Calculated properties

r2SCAN+U run on NaCaFeAmO₆ (F4̄3m) finished: net moment = 0.8 μB per atom
MS1 run on Ca₅B₃O₉F (Cm) finished: mean electron mass = 0.58 electron masses
DFT (PBEsol) run on WZ indium phosphide, biaxial ε∥ = -2.4%, (112̄0) plane (remark: doubtful) finished: static permittivity = 14 [experimental value: unstrained InP (cubic, F-43m): static permittivity = 12.4]
DFT (r2SCAN) run on W₃N (P6₃22) finished: energy of formation = 0.0 eV per atom
DFT (r2SCAN) run on TaN (P-62m), at 600 K finished: median speed (heat carriers along the worst direction) = 1.6 km/s, median lifetime (heat carriers along the worst direction) = 55 ps
r2SCAN shifted to the HSE06 gap run on K₅Hf₂F₁₃ (C2/m) finished: refractive index at 589 nm (nearly perpendicular to the ab plane) = 1.43, refractive index at 589 nm (at 7° from a) = 1.43, refractive index at 589 nm (along b) = 1.44
DFT (r2SCAN) run on Ti₂CoIr₂AuAl₂ (P4̄m2) finished: electrons per atom (filled shells, Ti 3d) = 2.9, band centre from the Fermi level (filled shells, Ti 3d) = -2.77 eV, electrons per atom (filled shells, Co 3d) = 7.8, band centre from the Fermi level (filled shells, Co 3d) = -2.53 eV, electrons per atom (filled shells, Ir 5d) = 8.1, band centre from the Fermi level (filled shells, Ir 5d) = -3.48 eV
r2SCAN shifted to the HSE06 gap run on Zn3Al2Se6 (R3) finished: onset of direct absorption at 1 per μm = 2.97 eV, calculated onset above band gap = 0.13 eV, onset of direct absorption at 10 per μm = 4.09 eV, direct absorption at 589 nm = 0.00 per μm, efficiency of an ideal solar cell 0.5 μm thick by direct absorption = 5.1 %
DFT (r2SCAN) run on pentacalcium trialuminate (Ca₅Al₆O₁₄) (Cmc2₁), for T = 600 K finished: lattice thermal conductivity within one 100 nm grain (a) = 2.1 W/(m K), lattice thermal conductivity within one 100 nm grain (b) = 2.0 W/(m K), lattice thermal conductivity within one 100 nm grain (c) = 1.7 W/(m K)
r2SCAN shifted to the HSE06 gap run on SrTe₃O₈ (C2/c) finished: refractive index at 589 nm (along b) = 2.04, refractive index at 589 nm (at 29° from c) = 2.05, refractive index at 589 nm (at 55° from a) = 2.20
DFT (r2SCAN) run on Mg₄N₂S (Cmcm) finished: elastic constant (C11) = 252 GPa, elastic constant (C12) = 26.4 GPa, elastic constant (C13) = 32.9 GPa, elastic constant (C22) = 222 GPa, elastic constant (C23) = 67.9 GPa, elastic constant (C33) = 200 GPa
DFT (r2SCAN) run on SrGa₂Sb₂O₇ (R32) finished: quadrupole coupling size (Ga) = 2.70 MHz, highest NQR line (Ga) = 1.35 MHz, field gradient Vzz (Sb) = -34.3 ×10²¹ V/m², field gradient's asymmetry (Sb) = 0.00, quadrupole coupling size (Sb) = 450 MHz, highest NQR line (Sb) = 135 MHz
DFT (r2SCAN) run on Na₄TeO₅ (I4), biaxial ε∥ = -0.5%, (110) plane finished: mean electron mass = 0.51 electron masses
DFT (r2SCAN) run on CoNi₃Ir₂ (Fddd) finished: field gradient Vzz (Co) = -3.99 ×10²¹ V/m², quadrupole coupling size (Co) = 40.5 MHz, highest NQR line (Co) = 8.26 MHz
hybrid DFT (HSE06) run on CuBS₂ (I4̄2d) finished: lattice thermal conductivity in its best direction at 300 K by the Boltzmann equation in HSE06 = 12.04 W/(m K)
DFT (r2SCAN) run on ErCdGa (P6̄2m) finished: field gradient Vzz (Cd) = -3.15 ×10²¹ V/m², field gradient's asymmetry (Cd) = 0.76
DFT (r2SCAN) run on YAgIn₂ (I4/mmm) finished: mean Bader basin volume (Y) = 16.6 Å³, mean Bader basin volume (Ag) = 22.7 Å³, mean Bader basin volume (In) = 26.4 Å³
r2SCAN+rVV10 run on C₁₂H₁₁ClN₄O₂Pd (C2/m) finished: hole mass (along a) = 19 m_e, hole mass (along b) = 36 m_e
r2SCAN + spin-orbit coupling run on BaLaCuS₃ (Pnma), conduction electrons finished: Seebeck coefficient at 600 K (doping 1e+18 per cm³) = -576 μV/K, Seebeck coefficient at 600 K (doping 1e+19 per cm³) = -379 μV/K, Seebeck coefficient at 600 K (doping 1e+20 per cm³) = -187 μV/K, Seebeck coefficient at 600 K (doping 1e+21 per cm³) = -42 μV/K
DFT (r2SCAN) run on ScRuSbO₆ (P4₂nm) finished: calculated band gap = 0.9 eV
DFT (r2SCAN) run on LaAu₄Al (Cmmm) finished: wavelength (dip in reflectance) = 410 nm, reflectance (dip in reflectance) = 33 %
DFT (r2SCAN) run on CuZn₂Al (Pmm2) finished: resistivity at 300 K = 7 μΩ cm
DFT (r2SCAN) run on Cu₂MgO₄ (I4₁/amd) finished: mean longitudinal polar phonon = 55 meV
r2SCAN+rVV10 run on Ba8Sb3PI4 (R-3m) finished: nearest neighbours (Ba–P) = 3.26 Å, nearest neighbours (Ba–Sb) = 3.39 Å, nearest neighbours (Ba–I) = 3.68 Å